First-principles data

InAlIrO₆ in P3̄1c by r2SCAN => E_f -1.73 eV per atom